Q: What does DFT (r2SCAN) give for MgBe₂S₃ (No. 9) (at 300 K)?
A: The frequency below which phonons contribute 50% of κL in 100 nm grains is 115 cm^-1 and the frequency below which phonons contribute 90% of κL in 100 nm grains is 261 cm^-1.

Task: estimate the DFT (r2SCAN) result for Hf2Rh2Cu2InAl (P-4m2).
Answer: ħω_p (intraband, unscreened) 4.17 eV, lowest plasmon frequency 14.02 eV, solar absorptance at zero transmittance 47 %, visible light transmittance of a 10 nm film 42 %, hyperbolic window width 0.00 eV and absorptive part ε2 of the interband dielectric function averaged from 800 to 2500 nm 25

Task: estimate the r2SCAN with spin–orbit coupling result for CsTlMgBr6 (P312).
Answer: valence-band spin splitting 5 meV, spin-splitting energy ΔE (CB) 0.00 meV and k-linear conduction-band spin-splitting coefficient 0.06 eV Å

Q: What does DFT (r2SCAN) give for Ca₂Ni₃ (No. 64)?
A: The CIELAB lightness is 79, the CIE 1976 a* coordinate is 1, the CIE 1976 b* coordinate is 1 and the chroma C* is 2.

Task: estimate the r2SCAN+rVV10 result for the 193Ir nuclear gamma resonance (NGR) spectrum of NiIrSe₄ (No. 12).
Answer: Ir Mössbauer isomer shift with respect to iridium metal -0.43 mm/s

Task: estimate the r2SCAN+rVV10 result for t-ZrO₂(001) on a barium hexafluorogermanate (10-10) substrate.
Answer: work of separation 0.391 J m⁻², d_min (film–substrate) 2.26 Å and interfacial dipole 0.904 eV

Q: What does hybrid DFT (HSE06) give for YFe (P63/mmc)?
A: The average volume per atom is 20.0 Å³ per atom.

Q: What does DFT (r2SCAN) give for Na₂UMo₂O₁₀ (No. 19)?
A: The mean Bader charge on sodium atoms is 0.91 e, the mean Bader charge on uranium atoms is 3.11 e, the mean Bader charge on molybdenum atoms is 2.72 e and the mean Bader charge on oxygen atoms is -1.04 e.

Q: What does r2SCAN+D3(BJ) give for a sheet of SrH2S2 (two layers, turned 180°, H over S)?
A: The ionization potential (IP) is 5.47 eV.

Task: estimate the r2SCAN with HSE06 band edges result for Sm_Zn in MgZn₃Se₄ (No. 215) (remark: 4f levels left out).
Answer: charge-state transition level (0/+1) referenced to the VBM 2.61 eV and donor ionization energy (0/+1) 0.03 eV

Task: estimate the DFT (r2SCAN) result for BaAg2GeSeS3 (P1).
Answer: powder d_eff 9.50 pm/V, maximum SHG coefficient d for parallel pump and harmonic polarizations 14.3 pm/V and Miller's rule coefficient Δ 0.064 pm/V

Task: estimate the r2SCAN+rVV10 result for C14H13N3OS (P-1).
Answer: hydrostatic pressure coefficient of the energy gap -82.2 meV/GPa, calculated band gap volume deformation potential 0.94 eV, calculated slope of the minimum direct gap vs. ln(V/V0) 0.55 eV and K 11.4 GPa

Task: estimate the r2SCAN+rVV10 result for SnSb (I4mm).
Answer: bulk modulus K 50 GPa

Task: estimate the DFT (r2SCAN) result for ScMg₂Au₄Al (No. 166).
Answer: Im ε_inter at ħω = 0.5 eV 84, Im ε_inter at ħω = 0.75 eV 68, Im ε_inter at ħω = 1 eV 51, Im ε_inter at ħω = 1.25 eV 37, Im ε_inter at ħω = 1.5 eV 23 and Im ε_inter at ħω = 2 eV 17

Task: estimate the DFT (r2SCAN) result for Tm2Ge2O7 (P41212) (at 600 K).
Answer: phononic part of the thermal conductivity for heat flow along the crystallographic a axis 2.3 W m⁻¹ K⁻¹, lattice thermal conductivity κl in the b direction 2.3 W m⁻¹ K⁻¹ and lattice thermal conductivity κl in the c direction 2.8 W m⁻¹ K⁻¹

Q: What does DFT (r2SCAN) give for Hf₂Ni₂InBi (No. 122)?
A: The piezoelectric stress coefficient e33 maximized over crystal orientation is 0.25 C/m2, the maximum longitudinal piezoelectric strain coefficient is 1.8 pC/N, the maximum shear piezoelectric coefficient d is 3.1 pC/N, the absolute value of the hydrostatic piezoelectric charge coefficient is 0.0 pC/N, the largest longitudinal piezoelectric voltage constant is 7.8 mV m/N and the maximum thickness-mode electromechanical coupling coefficient k_t² is 0.1 %.